{"formula": "RbNaMgBr3Cl", "sg": "Pmc2_1", "case": "temperature: 300", "xc": "Boltzmann equation in PET-MAD, on a structure that the potential relaxed and DFT didn't", "MLIP-BTE ⟨κ_lat⟩ at room temperature [W/mK]": 0.67, "lattice thermal conductivity (LTC) along the highest-LTC direction, MLFF-based BTE, 300 K [W/mK]": 1.08, "smallest principal value of the MLIP-based BTE lattice thermal conductivity tensor at room temperature [W/mK]": 0.46, "max/min LTC anisotropy at room temperature (MLIP-BTE)": 2.38, "average lattice thermal conductivity without isotope scattering at room temperature from the Boltzmann transport equation with a machine-learned interatomic potential [W/mK]": 0.67, "mean frequency-normalised phonon linewidth at room temperature from MLIP-based Boltzmann transport [%]": 6.60}
{"formula": "Ba3Lu4O9", "sg": "R3", "case": "temperature: 300", "xc": "Boltzmann equation in PET-MAD, on a structure that the potential relaxed and DFT didn't", "MLIP-BTE ⟨κ_lat⟩ at room temperature [W/mK]": 1.49, "lattice thermal conductivity (LTC) along the highest-LTC direction, MLFF-based BTE, 300 K [W/mK]": 1.64, "smallest principal value of the MLIP-based BTE lattice thermal conductivity tensor at room temperature [W/mK]": 1.41, "max/min LTC anisotropy at room temperature (MLIP-BTE)": 1.17, "average lattice thermal conductivity without isotope scattering at room temperature from the Boltzmann transport equation with a machine-learned interatomic potential [W/mK]": 1.49, "mean frequency-normalised phonon linewidth at room temperature from MLIP-based Boltzmann transport [%]": 5.62}
{"formula": "BaSb2O6", "sg": "P-31m", "case": "temperature: 300", "xc": "Boltzmann equation in PET-MAD, on a structure that the potential relaxed and DFT didn't", "MLIP-BTE ⟨κ_lat⟩ at room temperature [W/mK]": 7.81, "lattice thermal conductivity (LTC) along the highest-LTC direction, MLFF-based BTE, 300 K [W/mK]": 9.71, "smallest principal value of the MLIP-based BTE lattice thermal conductivity tensor at room temperature [W/mK]": 4.02, "max/min LTC anisotropy at room temperature (MLIP-BTE)": 2.42, "average lattice thermal conductivity without isotope scattering at room temperature from the Boltzmann transport equation with a machine-learned interatomic potential [W/mK]": 7.87, "mean frequency-normalised phonon linewidth at room temperature from MLIP-based Boltzmann transport [%]": 0.95}
{"formula": "CsKAl2O4", "sg": "Pbca", "case": "temperature: 300", "xc": "Boltzmann equation in PET-MAD, on a structure that the potential relaxed and DFT didn't", "MLIP-BTE ⟨κ_lat⟩ at room temperature [W/mK]": 2.07, "lattice thermal conductivity (LTC) along the highest-LTC direction, MLFF-based BTE, 300 K [W/mK]": 2.16, "smallest principal value of the MLIP-based BTE lattice thermal conductivity tensor at room temperature [W/mK]": 2.00, "max/min LTC anisotropy at room temperature (MLIP-BTE)": 1.08, "average lattice thermal conductivity without isotope scattering at room temperature from the Boltzmann transport equation with a machine-learned interatomic potential [W/mK]": 2.08, "mean frequency-normalised phonon linewidth at room temperature from MLIP-based Boltzmann transport [%]": 5.73}
{"formula": "CrTiSbO6", "sg": "P42nm", "case": "temperature: 300, grain: 50", "xc": "Boltzmann equation in PET-OMat, on a structure that the potential relaxed and DFT didn't", "remark": "without scattering by spins", "MLIP-BTE ⟨κ_lat⟩ at room temperature [W/mK]": 15.03, "lattice thermal conductivity (LTC) along the highest-LTC direction, MLFF-based BTE, 300 K [W/mK]": 16.16, "smallest principal value of the MLIP-based BTE lattice thermal conductivity tensor at room temperature [W/mK]": 14.46, "max/min LTC anisotropy at room temperature (MLIP-BTE)": 1.12, "average lattice thermal conductivity without isotope scattering at room temperature from the Boltzmann transport equation with a machine-learned interatomic potential [W/mK]": 15.12, "MLIP lattice thermal conductivity in the a direction at room temperature from the phonon BTE [W/mK]": 14.46}